Task: estimate the PBEsol+DMFT result for HfMoFe (space group Imma, #74).
Answer: electronic heat capacity coefficient γ 8.475 mJ/(mol K²)